Simulation summary

[GGA-PBE] PtCoGeSi in Pmc21: volume of the unit cell (Z = 2) = 114.2 Å³, volume per atom = 14.28 Å³
[HSE] ordered MgTe0.75S0.25 in Cm, #8: cell volume (16 atoms) = 488.5 Å³
[r²SCAN] Mg6Rh5Ir intermetallic in Immm, #71: conventional cell volume (24 atoms) = 354.2 Å³
[GGA-PBEsol] Cu3Al in Pm-3n: conventional cell volume (8 atoms) = 97.10 Å³